Calculated properties

At the r2SCANh level, Ca3In2O6 (Pmc2_1, orthorhombic) shows a volume of the conventional unit cell (Z = 4) of 579.5 Å³.
At the DFT (PBEsol) level, HfAl2 (Cmmm, orthorhombic) shows a volume of the conventional unit cell of 207.2 Å³, a number of formula units Z of 4 and a volume per atom of 17.27 Å³.
At the DFT (r2SCAN) level, Sc5Si3 (P63/mcm) shows a volume of the conventional unit cell (Z = 2) of 314.2 Å³.
At the PET-OMat-S (machine-learned potential) level, stannite Cu2ZnSiSe4 shows a volume of the conventional unit cell of 348.8 Å³, a number of formula units Z of 2 and a volume per atom of 21.80 Å³.
According to PET-OMat-S (machine-learned potential), Mg2CdHgTe4 (Cm) has a volume of the conventional unit cell of 568.3 Å³ and a number of atoms in the cell of 16.
According to DFT (r2SCAN), Ba5La3Se8 (R-3m, rhombohedral) has a volume of the conventional unit cell (hexagonal axes, 48 atoms) of 1581 Å³ and a volume per atom of 32.94 Å³.
According to hybrid DFT (HSE06), RaPdH3 (I4/mmm, tetragonal) has a volume of the conventional unit cell (20 atoms) of 293.8 Å³.
At the HISS level, Pb6S2TeSe3 (Cm, monoclinic) shows a volume of the conventional unit cell (Z = 2) of 696.6 Å³.
At the PET-OMAD-S (machine-learned potential) level, Sc4ZrCd5 (P4/mmm, tetragonal) shows a volume of the conventional unit cell of 210.5 Å³ and a number of formula units Z of 1.
According to r2SCAN0, La4InSbS9 (P4_12_12, tetragonal) has a volume of the conventional unit cell (120 atoms) of 3034 Å³.
At the PET-OMat-S (machine-learned potential) level, ZnSiSb2 (R3m, rhombohedral) shows a volume of the conventional unit cell (hexagonal axes) of 344.4 Å³ and a number of formula units Z of 3.
According to DFT (r2SCAN), Ge2Si (P-1, triclinic) has a volume of the conventional unit cell (12 atoms) of 262.0 Å³.